Calculated properties

Ba2LaSbO6 (R-3) / MACE-MPA-0 (machine-learned potential) / volume of the conventional unit cell (hexagonal axes) 498.2 Å³ / number of atoms in the cell 30
In₂AlP₃ (P-3m1, no. 164) / LDA / unit cell volume (6 atoms) 111.3 Å³
Al₃GaAs₄ (P-43m, no. 215) / GFN1-xTB (tight binding) / unit cell volume 177.8 Å³ / number of formula units Z 1 / volume per atom 22.22 Å³
K₂AuAlI₆ (P4/mmm, no. 123) / PBE / unit cell volume (10 atoms) 395.3 Å³
MnC₃S (Pmm2, no. 25) / r2SCAN+rVV10 / cell volume 289.2 Å³ / number of atoms in the cell 20
TlAgSnF₆ (P312, no. 149) / r2SCAN / conventional cell volume (9 atoms) 172.7 Å³ / volume per atom 19.19 Å³
Mn₃NiS₆ (R-3, no. 148) / PBEsol / cell volume (hexagonal axes) 448.7 Å³ / number of atoms in the cell 30
Y₂Se₃ (C2/c, no. 15) / LDA / cell volume (20 atoms) 534.9 Å³
KAtF₆ (Fm-3m, no. 225) / PBE0 / conventional cell volume 837.4 Å³ / number of formula units Z 4 / volume per atom 26.17 Å³
Ba₅SrLa₂In₈ (I4/mmm, no. 139) / PBEsol / unit cell volume (32 atoms) 1092 Å³ / volume per atom 34.12 Å³
CsKS (P4₂/mmc, no. 131) / r2SCAN / volume of the conventional unit cell 242.7 Å³ / number of atoms in the cell 6
GeSi (P2₁, no. 4) / r2SCAN / unit cell volume 682.2 Å³ / number of formula units Z 16
Ca2Pt3Ge5 (Ibam) / r2SCAN / unit cell volume (40 atoms) 756.4 Å³ / volume per atom 18.91 Å³
LiAs (P2₁/c, no. 14) / r2SCAN / unit cell volume (Z = 8) 289.4 Å³ / volume per atom 18.09 Å³
Co₃IrNi₂ (P2/m, no. 10) / PBEsol / cell volume V 66.94 Å³ / number of atoms in the cell 6
CaSn₂S₃ (I4/mmm, no. 139) / HSE06 / cell volume (Z = 2) 291.1 Å³